Computed values

We ran r2SCAN+rVV10 with HSE06 band edges on PtGe(101) [Pnma]/AlF$_3$(01$\bar{1}$2) [R$\bar{3}$c] (remark: this method failed a lab check: a barrier's change between two metals on one substrate) and found that its n-SBH is 2.23 eV and its p-SBH is 8.52 eV.

We ran r2SCAN on Hf4ZnGa3 in Pmm2 and found that its plasma frequency is 4.10 eV, its rms Fermi velocity ⟨v_F²⟩^(1/2) is 4.80 ×10⁵ m/s, its interconnect figure of merit ρλ is 14.4 ×10⁻¹⁶ Ω m², its smallest intraband plasma frequency is 2.97 eV, its ω$_p$,max is 5.53 eV and its ρ$_{0λ}$ along the best axis is 7.67 ×10⁻¹⁶ Ω m².

We ran r2SCAN+rVV10 on melt-quenched amorphous Al-Si-Na-O (cation ratio Al:Si:Na = 55:29:16) (remark: a learned potential made the glass) and found that its harmonic c$_V$ at 100 K is 0.279 J/g·K, its harmonic c$_V$ at 150 K is 0.446 J/g·K, its harmonic c$_V$ at 200 K is 0.586 J/g·K, its harmonic c$_V$ at 250 K is 0.700 J/g·K, its harmonic c$_V$ at 300 K is 0.793 J/g·K and its harmonic c$_V$ at 400 K is 0.925 J/g·K.

We ran r2SCAN+rVV10 on InBiCs$_2$Cl$_6$ in P2$_1$/c and found that its E above hull is 96 meV per atom, its cohesive energy (E$_{coh}$) is 3.15 eV per atom, its density ρ is 3.84 g/cm^3 and its spin-orbit-corrected formation energy per atom is -1.642 eV per atom.

We ran PBEsol on MgSiAsP in P$\bar{4}$ ((2+2) SL) and found that its hole effective mass (harmonic mean over directions) is 0.284 m_0, its G$_{VRH}$ is 28.61 GPa, its E$_{VRH}$ is 75.20 GPa, its ν (Hill average) is 0.314, its speed of sound (longitudinal, polycrystalline) is 5.942 km/s and its transverse sound velocity v$_t$ of the polycrystalline aggregate is 3.092 km/s.

When n-type carriers in MgLu$_2$Ge$_2$ in P4/mbm is calculated with HSE06+SOC, the thermoelectric power at 900 K and a carrier density of 1e+18 cm⁻³ is 7 μV K⁻¹, the thermoelectric power at 900 K and a carrier density of 1e+19 cm⁻³ is 7 μV K⁻¹, the thermoelectric power at 900 K and a carrier density of 1e+20 cm⁻³ is 7 μV K⁻¹ and the thermoelectric power at 900 K and a carrier density of 1e+21 cm⁻³ is 7 μV K⁻¹.

When GaAu$_3$Ba in P4/nmm is calculated with r2SCAN, the unscreened intraband plasma energy is 3.73 eV, the minimum unscreened plasma energy over polarizations is 3.18 eV, the lowest plasmon frequency is 10.28 eV, the plasmonic quality factor −ε$_1$/ε$_2$ at 633 nm is 0.04, the percentage of solar radiation absorbed by an opaque slab is 41 % and the luminous transmittance of a 10 nm thick film is 33 %.

When Sr$_4$N$_2$AtBr in R$\bar{3}$m is calculated with HSE06, the calculated VBM–CBM gap is 2.68 eV.